Compound & Symmetry & System & Functional & Remark & Result \\
\hline
Cs6SrCl8 & R-3 & - & HSE06 & - & calculated electronic band gap 6.11 eV \\
HgCa2Sb & Amm2 & - & r2SCAN+rVV10 & - & imaginary part of the interband dielectric function at 0.5 eV 4.8; imaginary part of the interband dielectric function at 0.75 eV 3.5; imaginary part of the interband dielectric function at 1 eV 2.9; imaginary part of the interband dielectric function at 1.25 eV 3.4; imaginary part of the interband dielectric function at 1.5 eV 5.5; imaginary part of the interband dielectric function at 2 eV 14 \\
W6CaO12 & R-3 & - & r²SCAN & - & formation energy from the elements -2.16 eV/atom \\
Eu2CaAsCl3 & P4/mmm & - & r2SCAN+rVV10 & - & saturation magnetisation μ_0M_s 0.81 T; DOS spin polarization at E_F 100 % \\
rhombohedral LiTaO3(11-20) on top of fcc Rh(110) & - & - & r2SCAN+rVV10 & this method missed its lab check & bulk static ε_r of the film material along the surface normal 37.6; surface-normal component of the film material's bulk electronic dielectric tensor 4.67 \\
ZnBeS2 & I-42d & at 300 K & r²SCAN & - & lattice thermal conductivity κ_L 21 W/m-K; lattice thermal conductivity κ_l in the absence of isotopic disorder 22 W/m-K; lattice thermal conductivity at a grain size of 100 nm 6.8 W/m-K; lattice thermal diffusivity 11 mm²/s; C_V/V 2.02 MJ/(m³ K); anharmonic phonon line width in % of frequency (heat-capacity-weighted average) 0.62 \\
maldonite (BiAu2) & - & - & r²SCAN & - & temperature coefficient of resistance (TCR) at room temperature 0.34 % per K; specific electrical resistance at 77 K 16 uOhm cm; resistivity of a 8 nm nanowire along the most favorable of the three axes at room temperature 87 uOhm cm; electronic mean free path λ at room temperature weighted by contribution to the current 3.7 nm; Drude relaxation time at room temperature 3.9 fs; κ_el at room temperature from the Wiedemann–Franz relation 11 W/m-K \\
MnGeO4 & Pmn2_1 & (011) face & r²SCAN & may be polar & specific surface energy 1.36 J/m2 \\
Fe6AlSi & P4/mmm & - & r²SCAN & - & local magnetic moment on Al -0.12 μ_B; local magnetic moment on Si -0.09 μ_B \\
GeV2O6 & P-1 & - & r2SCAN+U & - & electric field gradient (EFG) V_zz at germanium nuclei -3.59 ×10²¹ V/m²; η of the EFG at Ge 0.58; magnitude of the Ge quadrupole coupling constant 17.0 MHz; highest Ge NQR frequency 2.76 MHz; electric field gradient (EFG) V_zz at vanadium nuclei 3.65 ×10²¹ V/m²; η of the EFG at V 0.26 \\
Sc6InN7 & R-3 & - & PET-OMat-S (machine-learned potential) & - & lowest Γ-point phonon frequency excluding acoustic modes (imaginary reported as negative) 155.7 1/cm; κ_l,avg (300 K) 12.13 W/m-K; phonon thermal conductivity κ_ph in the plane normal to c at room temperature 12.02 W/m-K; c-axis component of the lattice thermal conductivity tensor at room temperature 12.33 W/m-K; average lattice thermal conductivity of the isotopically pure crystal at room temperature 12.13 W/m-K \\
Nd2WO6 & P2/c & - & Meep, on r2SCAN+U with the gap of HSE06 & - & extinction ratio of the wire grid at 193 nm 34.7 dB; transmission of the wire grid at 193 nm 29 % \\
MgCrP2O7 & P-1 & - & HSE06 & - & maximum magnitude of the atomic-sphere moment μ(Cr) 3.12 μ_B \\
Sr2Ca3Pd4 & P21/c & - & r²SCAN & - & electron occupation of the 4d subshell per palladium atom 9.7; centre of gravity of the occupied Pd 4d states with respect to the Fermi energy -2.70 eV \\
Ta5In & Cmmm & - & r²SCAN & - & D(E_F) with spin-orbit interaction 0.90 per eV per atom \\
Zr3Rh5 & Cmcm & - & r²SCAN & - & maximum ρλ over the transport axes 28.5 ×10⁻¹⁶ Ω m² \\